We ran r2SCAN+rVV10 on amorphous Sn50In18Si18Ga14 oxide (remark: a learned potential made the glass) and found that its harmonic cV at 500 K is 0.497 J g⁻¹ K⁻¹ and its harmonic cV at 600 K is 0.517 J g⁻¹ K⁻¹. When non-crystalline Co72B12P11Cr5 is calculated with r2SCAN meta-GGA (remark: a learned potential made the glass), the harmonic cV at 500 K is 0.477 J g⁻¹ K⁻¹ and the harmonic cV at 600 K is 0.484 J g⁻¹ K⁻¹. When Ta2O5-TiO2-BaO glass (35.7 mol% TiO2 and 9.3 mol% BaO, balance Ta2O5) is calculated with r2SCAN+rVV10 (remark: a learned potential made the glass), the harmonic cV at 100 K is 0.143 J g⁻¹ K⁻¹, the harmonic cV at 150 K is 0.209 J g⁻¹ K⁻¹, the harmonic cV at 200 K is 0.260 J g⁻¹ K⁻¹, the harmonic cV at 250 K is 0.299 J g⁻¹ K⁻¹, the harmonic cV at 300 K is 0.329 J g⁻¹ K⁻¹ and the harmonic cV at 400 K is 0.368 J g⁻¹ K⁻¹. We ran r2SCAN+rVV10 on In0.66Al0.34O1.5 glass (remark: a learned potential made the glass) and found that its harmonic cV at 500 K is 0.507 J g⁻¹ K⁻¹ and its harmonic cV at 600 K is 0.526 J g⁻¹ K⁻¹. We ran r2SCAN+rVV10 on Zn0.58In0.42O1.21 glass (remark: a learned potential made the glass) and found that its harmonic cV at 100 K is 0.199 J g⁻¹ K⁻¹, its harmonic cV at 150 K is 0.283 J g⁻¹ K⁻¹, its harmonic cV at 200 K is 0.346 J g⁻¹ K⁻¹, its harmonic cV at 250 K is 0.390 J g⁻¹ K⁻¹, its harmonic cV at 300 K is 0.421 J g⁻¹ K⁻¹ and its harmonic cV at 400 K is 0.459 J g⁻¹ K⁻¹. We ran r2SCAN meta-GGA on amorphous Co75Hf14B11 (remark: a learned potential made the glass) and found that its harmonic cV at 100 K is 0.189 J g⁻¹ K⁻¹, its harmonic cV at 150 K is 0.251 J g⁻¹ K⁻¹, its harmonic cV at 200 K is 0.285 J g⁻¹ K⁻¹, its harmonic cV at 250 K is 0.305 J g⁻¹ K⁻¹, its harmonic cV at 300 K is 0.318 J g⁻¹ K⁻¹ and its harmonic cV at 400 K is 0.332 J g⁻¹ K⁻¹. We ran r2SCAN meta-GGA on non-crystalline Co57Fe28B8Zr7 (remark: a learned potential made the glass) and found that its harmonic cV at 500 K is 0.425 J g⁻¹ K⁻¹ and its harmonic cV at 600 K is 0.430 J g⁻¹ K⁻¹. When Fe0.6Ge0.4 glass is calculated with r2SCAN meta-GGA (remark: a learned potential made the glass; some cells are partly ordered), the harmonic cV at 100 K is 0.247 J g⁻¹ K⁻¹, the harmonic cV at 150 K is 0.314 J g⁻¹ K⁻¹, the harmonic cV at 200 K is 0.347 J g⁻¹ K⁻¹, the harmonic cV at 250 K is 0.364 J g⁻¹ K⁻¹, the harmonic cV at 300 K is 0.374 J g⁻¹ K⁻¹ and the harmonic cV at 400 K is 0.384 J g⁻¹ K⁻¹.